DFT results

La-Pd-Ga compound La2PdGa8 in #123 by r2SCAN meta-GGA -> nearest-neighbour Pd–Ga distance 2.60 angstrom, shortest Ga–Ga bond length 2.70 angstrom, nearest-neighbour La–Ga distance 3.10 angstrom
AgGaGeSe4 in #82 by r2SCAN + spin-orbit coupling -> undoped a-axis Seebeck coefficient at 900 K -602 μV/K, intrinsic c-axis thermopower at 900 K -315 μV/K
Cr-Ru-Fe-Al compound CrRuFeAl in #216 by DFT (PBEsol) -> elastic stiffness coefficient c12 164.7 GPa, elastic stiffness coefficient c44 120.2 GPa, largest atomic spin magnetic moment 1.084 μB, Hill-averaged Poisson ratio 0.290, polycrystalline P-wave velocity 6.976 km s⁻¹, S-wave velocity of the polycrystalline material 3.796 km s⁻¹
Sr3Hf2TiO9 in P-3m1 by r2SCAN meta-GGA -> E_form -3.55 eV/atom
L12 LaPd3 by r2SCAN meta-GGA -> E_form -0.82 eV/atom
Sc3Ag2Zn in P4/mmm by r2SCAN meta-GGA -> ρλ along the worst axis 12.1 ×10⁻¹⁶ Ω m²
P-3m1 ThCu2P2(0001) on Pnma PbBr2(001) by r2SCAN+rVV10 with HSE06 band edges -> valence band lineup (ThCu2P2 measured from PbBr2) 2.53 eV
(1 0 3) C11b NbSi2 surface by r2SCAN meta-GGA -> work function φ 4.39 eV; vs experiment: NbSi2 (P6222): work function 4.2 eV
Ta-W-Ir-Co compound TaWIrCo5 in #38 by PET-OMat-S (machine-learned potential) -> K_0 253 GPa
MgSiP2 in Pna21 by r2SCAN meta-GGA -> phonon free energy at 50 K 55 meV atom⁻¹, phonon free energy at 100 K 53 meV atom⁻¹, phonon free energy at 200 K 43 meV atom⁻¹, phonon free energy at 298 K 24 meV atom⁻¹, phonon free energy at 600 K -71 meV atom⁻¹, phonon free energy at 1000 K -254 meV atom⁻¹
tin magnesium selenide (SnMgSe2) in #186, +1.6% uniaxial deformation along [1-100] by HSE06 hybrid DFT -> theoretical smallest valence-to-conduction band gap at the same k-point 2.054 eV
PbS(110)/Gd2Ti2O7(110) by r2SCAN+rVV10 with HSE06 band edges (remark: 4f levels left out) -> valence band lineup (PbS measured from Gd2Ti2O7) 2.89 eV
AgSnSiSe4 in #82 by r2SCAN+rVV10 -> total spin mag. moment incl. SO coupling 0.70 μB per formula unit
lanthanum cobalt palladium phosphide (La2Co2PdP4) in #115 by HSE06 hybrid DFT -> theoretical band gap E_g 0.00 eV
cerium nickel ruthenium boride (CeNiRu2B2) in #65 by r2SCAN meta-GGA -> PDOS(E_F) of cerium 5d orbitals per eV per atom of Ce 0.43, PDOS(E_F) of cerium 4f orbitals per eV per atom of Ce 1.58, PDOS(E_F) of nickel 3d orbitals per eV per atom of Ni 0.30, PDOS(E_F) of ruthenium 4d orbitals per eV per atom of Ru 0.25, PDOS(E_F) of boron 2p orbitals per eV per atom of B 0.19
rock-salt MgSe in Fm-3m, -1.5% uniaxial strain along [111] by PET-OMAD-S (machine-learned potential) -> mean atomic volume 20.0 A^3/atom
Sc-Co-Zn compound Sc8CoZn3 in #186 by r2SCAN meta-GGA -> PDOS(E_F) of scandium 3d orbitals per eV per atom of Sc 1.01, PDOS(E_F) of cobalt 3d orbitals per eV per atom of Co 0.49, PDOS(E_F) of zinc 3d orbitals per eV per atom of Zn 0.012
ordered AgGa1.5Al1.5 in #12 by r2SCAN meta-GGA -> electron occupation of the 3p subshell per aluminum atom 2.1, occupied Al 3p band center relative to the Fermi level -4.29 eV
BaAsS2 in #14, electron transport by HSE06 + spin-orbit coupling -> Seebeck coefficient α for a doping density of 1e+18/cm³ at 600 K -613 μV/K, Seebeck coefficient α for a doping density of 1e+19/cm³ at 600 K -415 μV/K, Seebeck coefficient α for a doping density of 1e+20/cm³ at 600 K -222 μV/K, Seebeck coefficient α for a doping density of 1e+21/cm³ at 600 K -65 μV/K
FrCaH3 in Pm-3m by r2SCAN meta-GGA -> average Fr Bader charge 0.75 e, average Ca Bader charge 1.52 e, average H Bader charge -0.76 e
CsCl-type CoSi by r2SCAN+rVV10 -> D(E) averaged from about 0.4 eV below to about 0.4 eV above E_F 0.494 states/eV per atom, spin polarisation in the vicinity of the Fermi level -64.31 %, largest atomic spin magnetic moment 0.960 μB
yttrium ruthenium germanide (Y2Ru3Ge) in #166 by r2SCAN meta-GGA -> principal component of the electric field gradient at the yttrium site -1.24 ×10²¹ V/m², EFG asymmetry parameter η at the Y site 0.00, principal component of the electric field gradient at the ruthenium site 6.41 ×10²¹ V/m², EFG asymmetry parameter η at the Ru site 0.92, Ru quadrupolar coupling magnitude 71.3 MHz, highest ν_NQR(Ru) 19.1 MHz
sodium lithium aluminum phosphide (Na2LiAlP2) in #64 by r2SCAN meta-GGA -> elastic modulus c11 86.1 GPa, elastic modulus c12 22.3 GPa, elastic modulus c13 27.6 GPa, elastic modulus c22 79.7 GPa, elastic modulus c23 23.0 GPa, elastic modulus c33 81.6 GPa
YCoAg in Cmcm by r2SCAN meta-GGA -> plasma energy 2.62 eV, √⟨v_F²⟩ 2.91 ×10⁵ m/s, ρ_0 × λ 22.6 ×10⁻¹⁶ Ω m², minimum plasma energy ħω_p 2.51 eV, ħω_p (max) 2.78 eV, ρ × λ (best axis) 20.9 ×10⁻¹⁶ Ω m²